NaFeF6 (space group R-3)
functional: DFT (r2SCAN)
unit cell volume (hexagonal axes, Z = 3): 281.1 Å³
volume per atom: 11.71 Å³

MnNiPtAl (space group F-43m)
functional: MACE-MPA-0 (machine-learned potential)
unit cell volume: 218.1 Å³
number of atoms in the cell: 16

In4AsSb3 (space group Amm2)
functional: DFT (PBEsol)
unit cell volume: 528.4 Å³
number of formula units Z: 2

CaFe2I8 (space group C2/m)
functional: r2SCAN+U+rVV10
unit cell volume (Z = 2): 896.7 Å³

Co2Ag2CuRh (space group C2/m)
functional: DFT (r2SCAN)
unit cell volume: 336.5 Å³
number of atoms in the cell: 24

Ga2Al5As2Sb5 (space group R3m)
functional: DFT (r2SCAN)
unit cell volume (hexagonal axes): 1149 Å³
number of atoms in the cell: 42
volume per atom: 27.37 Å³

Co4SiGe3 (space group Cm)
functional: r2SCAN+rVV10
unit cell volume: 201.0 Å³
number of formula units Z: 2
volume per atom: 12.56 Å³

Ho2GaSb4 (space group P-4m2)
functional: r2SCAN+rVV10
unit cell volume: 184.8 Å³
number of atoms in the cell: 7
volume per atom: 26.40 Å³

Mg2ScSn (space group P4/mmm)
functional: rVV10
unit cell volume (Z = 1): 87.83 Å³

CsZn4P3 (space group P4/mmm)
functional: DFT (r2SCAN)
unit cell volume: 171.5 Å³
number of formula units Z: 1

PbGe3 (space group P-6m2)
functional: DFT (PBEsol)
unit cell volume (8 atoms): 215.7 Å³

GeSi3O8 (space group C2/m)
functional: PET-OMAD-S (machine-learned potential)
unit cell volume: 197.6 Å³
number of atoms in the cell: 24

Cr4AgZnTe8 (space group F-43m)
functional: PET-OMat-S (machine-learned potential)
unit cell volume: 1510 Å³
number of formula units Z: 4
volume per atom: 26.96 Å³

ScNi2In (space group Fm-3m)
functional: DFT (r2SCAN)
unit cell volume (Z = 4): 240.8 Å³

L12 Ni3Pd (space group Pm-3m)
functional: PET-OMat-S (machine-learned potential)
unit cell volume: 47.99 Å³
number of atoms in the cell: 4
volume per atom: 12.00 Å³

Ca4Sn2N (space group I4_1/amd)
functional: DFT (r2SCAN)
unit cell volume (28 atoms): 687.6 Å³
volume per atom: 24.56 Å³